Computed values

crystal & space group & functional & remark & result \\
\hline
lithium palladium boride Li$_2$Pd$_3$B & P4$_1$32 & r2SCAN & - & magnetic moment 0.00 μB per formula unit \\
ScCo$_4$Au intermetallic & F$\bar{4}$3m & LDA & - & net magnetic moment 5.05 μB per formula unit \\
platinum aluminum oxide PtAlO$_4$ & I4$_1$md & r2SCAN & - & total magnetic moment 1.00 μB per formula unit \\
Zr$_4$MnGa$_3$ intermetallic & Pmm2 & r2SCAN & - & total magnetic moment per formula unit 0.00 μB \\
titanium tin nitride Ti$_3$SnN$_2$ & P6$_3$/mmc & r2SCAN & - & total spin moment per formula unit 0.00 μB \\
silver gold selenide AgAuSe$_4$ & P2$_1$/m & r2SCAN+rVV10 & - & net magnetic moment 0.00 μB per formula unit \\
MnSiO4 & Cmmm & PBE & not the ground state & magnetic moment 2.99 μB/formula unit \\
CrP$_3$O$_9$ & Cc & r2SCAN+U+rVV10 & the magnetic order is undecided & magnetic moment 3.00 μB per formula unit \\
barium zirconium arsenide Ba$_4$ZrAs$_4$ & P2$_1$/c & r2SCAN & - & magnetic moment per formula unit 0.00 μB \\
La$_3$Os intermetallic & R$\bar{3}$c & r2SCAN & - & total magnetic moment 0.00 μB/formula unit \\
Sr$_7$CaCoFe$_7$O$_{24}$ & R3m & r2SCAN+U & - & net moment 29.00 μB per formula unit \\
CrFeZnAl intermetallic & P4mm & PBE & another spin order may be lower & magnetic moment 4.91 μB/formula unit \\
lanthanum nickel phosphide LaNiP & P$\bar{6}$m2 & r2SCAN & - & net moment 0.00 μB/formula unit \\
GaAlPoTe$_4$ & I$\bar{4}$ & r2SCAN+rVV10 & - & total spin moment 0.00 μB per formula unit \\
beryllium gallium sulfide BeGa$_2$S$_4$ & I$\bar{4}$2m & HSEsol & - & magnetic moment 0.00 μB per formula unit \\
platinum iron nickel silicide Pt$_2$FeNi$_2$Si$_2$ & C2/m & LDA+SOC & another spin order may be lower & total spin moment per formula unit 2.14 μB \\